Calculated properties

At the SevenNet-0 (machine-learned potential) level, trigonal Sb2Ga2NAs3 (P3m1) shows a cell volume of 193.0 Å³ and a number of formula units Z of 1. At the PBEsol level, orthorhombic Ni2Co20FeMn (Amm2) (remark: doubtful) shows a cell volume (Z = 2) of 497.9 Å³. At the PBEsol level, tetragonal Bi2Eu4O (I4/mmm) shows a cell volume of 388.5 Å³ and a number of formula units Z of 2. At the HISS level, HfVMo2N2 (Amm2) shows a cell volume (12 atoms) of 147.3 Å³.